DFT results

Ge6SSe2Te3 [C2/m] by PET-OMat-S (machine-learned potential) => Voigt–Reuss–Hill shear modulus 31.76 GPa, Young's modulus (Voigt–Reuss–Hill average) 78.87 GPa, Poisson's ratio (Hill) 0.242, polycrystalline longitudinal elastic wave velocity vl 4.042 km/s, polycrystalline shear wave velocity 2.359 km/s, Debye temperature (elastic) 268.4 K
Sc2In2O [R-3m] by MACE-MPA-0 (machine-learned potential) => Voigt–Reuss–Hill shear modulus 22.29 GPa, Young's modulus (Voigt–Reuss–Hill average) 60.84 GPa, stiffness matrix element C11 144.3 GPa, stiffness matrix element C12 51.27 GPa, stiffness matrix element C13 31.97 GPa, stiffness matrix element C33 156.8 GPa
SrAlGaS4 [I222] by PET-OMat-S (machine-learned potential) => Voigt–Reuss–Hill shear modulus 20.88 GPa, Young's modulus (Voigt–Reuss–Hill average) 52.42 GPa, maximum zone-centre phonon frequency ω_max of the modelled cell 456.1 cm^-1, enthalpy of mixing ΔH_mix from the I422 end members SrAl2S4 and SrGa2S4 0.553 meV per atom, Poisson's ratio (Hill) 0.255, polycrystalline longitudinal elastic wave velocity vl 4.548 km/s
PbGeSi4N8 [Pm] by MACE-MPA-0 (machine-learned potential) => Voigt–Reuss–Hill shear modulus 67.92 GPa, Young's modulus (Voigt–Reuss–Hill average) 175.7 GPa, Poisson's ratio (Hill) 0.293, polycrystalline longitudinal elastic wave velocity vl 6.825 km/s, polycrystalline shear wave velocity 3.692 km/s, Debye temperature (elastic) 535.8 K
Ca2IrRhSi2 [P21/m] by MACE-MPA-0 (machine-learned potential) => Voigt–Reuss–Hill shear modulus 44.76 GPa, Young's modulus (Voigt–Reuss–Hill average) 113.2 GPa, maximum zone-centre phonon frequency ω_max of the modelled cell 319.6 cm^-1, Poisson's ratio (Hill) 0.265, polycrystalline longitudinal elastic wave velocity vl 4.836 km/s, polycrystalline shear wave velocity 2.736 km/s
Li2HfBr6 [P-31m] by vdW-DF => Voigt–Reuss–Hill shear modulus 7.40 GPa, Young's modulus (Voigt–Reuss–Hill average) 18.77 GPa, stiffness matrix element C11 36.23 GPa, stiffness matrix element C12 10.13 GPa, stiffness matrix element C13 3.95 GPa
ZrTaNbRu3 [P4mm] by MACE-MPA-0 (machine-learned potential) => Voigt–Reuss–Hill shear modulus 48.34 GPa, Young's modulus (Voigt–Reuss–Hill average) 133.9 GPa, stiffness matrix element C11 262.2 GPa, stiffness matrix element C12 140.9 GPa, stiffness matrix element C13 165.4 GPa, stiffness matrix element C33 295.6 GPa
Pd6FeCoAg4 [I4/mmm] by EAM (force field) (remark: not the ground state) => Voigt–Reuss–Hill shear modulus 43.82 GPa, Young's modulus (Voigt–Reuss–Hill average) 119.9 GPa, maximum zone-centre phonon frequency ω_max of the modelled cell 242.6 cm^-1, enthalpy of mixing ΔH_mix from the P4/mmm end members Pd3FeAg2 and Pd3CoAg2 -1.630 meV per atom, Poisson's ratio (Hill) 0.368, polycrystalline longitudinal elastic wave velocity vl 4.374 km/s
Ca2AgCuP2 [P-6m2] by PET-MAD-S 1.6 (machine-learned potential) => Voigt–Reuss–Hill shear modulus 43.85 GPa, Young's modulus (Voigt–Reuss–Hill average) 108.7 GPa, stiffness matrix element C11 160.1 GPa, stiffness matrix element C12 59.03 GPa, stiffness matrix element C13 31.37 GPa, stiffness matrix element C33 93.48 GPa
Fe2AuNi4 [Imm2] by PET-OMat-S (machine-learned potential) => Voigt–Reuss–Hill shear modulus 69.19 GPa, Young's modulus (Voigt–Reuss–Hill average) 163.5 GPa, Poisson's ratio (Hill) 0.181, polycrystalline longitudinal elastic wave velocity vl 4.091 km/s, polycrystalline shear wave velocity 2.552 km/s, Debye temperature (elastic) 364.3 K
CoCrRhSe4 [Cm] by PET-OMat-S (machine-learned potential) => Voigt–Reuss–Hill shear modulus 37.22 GPa, Young's modulus (Voigt–Reuss–Hill average) 96.24 GPa, Poisson's ratio (Hill) 0.293, polycrystalline longitudinal elastic wave velocity vl 4.230 km/s, polycrystalline shear wave velocity 2.289 km/s, Debye temperature (elastic) 291.9 K
SrNi3 [R-3m] by SevenNet-0 (machine-learned potential) => Voigt–Reuss–Hill shear modulus 27.19 GPa, Young's modulus (Voigt–Reuss–Hill average) 71.61 GPa, stiffness matrix element C11 169.0 GPa, stiffness matrix element C12 56.57 GPa, stiffness matrix element C13 12.75 GPa, stiffness matrix element C33 110.5 GPa
MnInSn [Pmmm] by PET-OMat-S (machine-learned potential) => Voigt–Reuss–Hill shear modulus 25.64 GPa, Young's modulus (Voigt–Reuss–Hill average) 60.22 GPa, maximum zone-centre phonon frequency ω_max of the modelled cell 209.8 cm^-1, Poisson's ratio (Hill) 0.174, polycrystalline longitudinal elastic wave velocity vl 2.988 km/s, polycrystalline shear wave velocity 1.877 km/s
TiAg2Al5 [I4/mmm] by MACE-MPA-0 (machine-learned potential) => Voigt–Reuss–Hill shear modulus 42.94 GPa, Young's modulus (Voigt–Reuss–Hill average) 111.3 GPa, stiffness matrix element C11 159.0 GPa, stiffness matrix element C12 95.52 GPa, stiffness matrix element C13 67.66 GPa, stiffness matrix element C33 91.07 GPa
Na2ScAsSe2S2 [P2/m] by PET-MAD-S 1.6 (machine-learned potential) => Voigt–Reuss–Hill shear modulus 32.35 GPa, Young's modulus (Voigt–Reuss–Hill average) 79.46 GPa, Poisson's ratio (Hill) 0.228, polycrystalline longitudinal elastic wave velocity vl 4.988 km/s, polycrystalline shear wave velocity 2.960 km/s, Debye temperature (elastic) 349.3 K
Ru4CoPt3Al8 [I4/mmm] by PET-OMat-S (machine-learned potential) => Voigt–Reuss–Hill shear modulus 105.8 GPa, Young's modulus (Voigt–Reuss–Hill average) 267.9 GPa, stiffness matrix element C11 328.2 GPa, stiffness matrix element C12 117.4 GPa, stiffness matrix element C13 134.4 GPa, stiffness matrix element C33 287.1 GPa
WTaNbRu3 [P4mm] by MACE-MPA-0 (machine-learned potential) => Voigt–Reuss–Hill shear modulus 71.80 GPa, Young's modulus (Voigt–Reuss–Hill average) 192.8 GPa, stiffness matrix element C11 339.9 GPa, stiffness matrix element C12 81.94 GPa, stiffness matrix element C13 169.6 GPa, stiffness matrix element C33 335.8 GPa
Au2CdSiSe2STe [Cm] by PBEsol => Voigt–Reuss–Hill shear modulus 14.15 GPa, Young's modulus (Voigt–Reuss–Hill average) 37.48 GPa, maximum zone-centre phonon frequency ω_max of the modelled cell 487.8 cm^-1, enthalpy of mixing ΔH_mix from the Cm end members Au2CdSiS3Te and Au2CdSiSe3Te 1.029 meV per atom, Poisson's ratio (Hill) 0.324, polycrystalline longitudinal elastic wave velocity vl 2.742 km/s
Ag5Al4 [P-1] by EAM (force field) => Voigt–Reuss–Hill shear modulus 28.17 GPa, Young's modulus (Voigt–Reuss–Hill average) 77.40 GPa, Poisson's ratio (Hill) 0.374, polycrystalline longitudinal elastic wave velocity vl 4.444 km/s, polycrystalline shear wave velocity 1.994 km/s, Debye temperature (elastic) 261.2 K
BaMg4GeSi2 [P4/mmm] by SevenNet-0 (machine-learned potential) => Voigt–Reuss–Hill shear modulus 20.73 GPa, Young's modulus (Voigt–Reuss–Hill average) 54.41 GPa, stiffness matrix element C11 81.10 GPa, stiffness matrix element C12 28.46 GPa, stiffness matrix element C13 34.72 GPa, stiffness matrix element C33 77.06 GPa
Al3ScO6 [R-3] by PBEsol => Voigt–Reuss–Hill shear modulus 83.53 GPa, Young's modulus (Voigt–Reuss–Hill average) 221.0 GPa, stiffness matrix element C11 315.8 GPa, stiffness matrix element C12 153.7 GPa, stiffness matrix element C13 158.9 GPa
HfAsO4F [C2/m] by SevenNet-0 (machine-learned potential) => Voigt–Reuss–Hill shear modulus 41.53 GPa, Young's modulus (Voigt–Reuss–Hill average) 110.8 GPa, Poisson's ratio (Hill) 0.333, polycrystalline longitudinal elastic wave velocity vl 5.237 km/s, polycrystalline shear wave velocity 2.618 km/s, Debye temperature (elastic) 370.3 K
Ti4In3 [P63/m] by PET-OMat-S (machine-learned potential) => Voigt–Reuss–Hill shear modulus 28.82 GPa, Young's modulus (Voigt–Reuss–Hill average) 78.10 GPa, stiffness matrix element C11 127.7 GPa, stiffness matrix element C12 68.66 GPa, stiffness matrix element C13 66.87 GPa, stiffness matrix element C33 149.3 GPa
Cs4Cd4P2BiSb [P4mm], SL with (m, n) = (1, 1) by PET-OMat-S (machine-learned potential) => Voigt–Reuss–Hill shear modulus 9.95 GPa, Young's modulus (Voigt–Reuss–Hill average) 24.20 GPa, stiffness matrix element C11 36.52 GPa, stiffness matrix element C12 8.63 GPa, stiffness matrix element C13 8.65 GPa, stiffness matrix element C33 14.82 GPa
V2AlN [P63/mmc] by PET-OMat-S (machine-learned potential) => Voigt–Reuss–Hill shear modulus 108.2 GPa, Young's modulus (Voigt–Reuss–Hill average) 265.6 GPa, stiffness matrix element C11 287.1 GPa, stiffness matrix element C12 55.26 GPa, stiffness matrix element C13 122.0 GPa, stiffness matrix element C33 307.9 GPa
LuTlTe2 [R-3m] by PET-OMAD-S (machine-learned potential) => Voigt–Reuss–Hill shear modulus 17.01 GPa, Young's modulus (Voigt–Reuss–Hill average) 43.67 GPa, stiffness matrix element C11 51.86 GPa, stiffness matrix element C12 17.93 GPa, stiffness matrix element C13 27.53 GPa, stiffness matrix element C33 55.38 GPa
MgCd4S5 [Imm2] by PET-OMat-S (machine-learned potential) => Voigt–Reuss–Hill shear modulus 18.24 GPa, Young's modulus (Voigt–Reuss–Hill average) 49.16 GPa, maximum zone-centre phonon frequency ω_max of the modelled cell 331.1 cm^-1, Poisson's ratio (Hill) 0.347, polycrystalline longitudinal elastic wave velocity vl 4.346 km/s, polycrystalline shear wave velocity 2.102 km/s
In4GaTe4Se [Imm2] by PET-OMAD-S (machine-learned potential) => Voigt–Reuss–Hill shear modulus 17.54 GPa, Young's modulus (Voigt–Reuss–Hill average) 46.75 GPa, Poisson's ratio (Hill) 0.332, polycrystalline longitudinal elastic wave velocity vl 3.203 km/s, polycrystalline shear wave velocity 1.605 km/s, Debye temperature (elastic) 178.1 K
MgIr8 [I4/mmm] by SevenNet-0 (machine-learned potential) => Voigt–Reuss–Hill shear modulus 71.98 GPa, Young's modulus (Voigt–Reuss–Hill average) 194.4 GPa, stiffness matrix element C11 333.9 GPa, stiffness matrix element C12 123.1 GPa, stiffness matrix element C13 186.1 GPa, stiffness matrix element C33 293.7 GPa
Na4BaAs2 [R-3m] by PET-MAD-S 1.6 (machine-learned potential) => Voigt–Reuss–Hill shear modulus 19.38 GPa, Young's modulus (Voigt–Reuss–Hill average) 47.04 GPa, stiffness matrix element C11 59.89 GPa, stiffness matrix element C12 16.19 GPa, stiffness matrix element C13 12.13 GPa, stiffness matrix element C33 47.99 GPa
Fe6PtNi [Fm-3m] by MACE-MPA-0 (machine-learned potential) => Voigt–Reuss–Hill shear modulus 41.58 GPa, Young's modulus (Voigt–Reuss–Hill average) 114.8 GPa, stiffness matrix element C11 174.3 GPa, stiffness matrix element C12 153.4 GPa, stiffness matrix element C44 94.29 GPa, Poisson's ratio (Hill) 0.381
Ag5HCl4 [I4/mmm] by PBEsol => Voigt–Reuss–Hill shear modulus 6.79 GPa, Young's modulus (Voigt–Reuss–Hill average) 19.33 GPa, stiffness matrix element C11 67.58 GPa, stiffness matrix element C12 54.16 GPa, stiffness matrix element C13 32.58 GPa, stiffness matrix element C33 39.81 GPa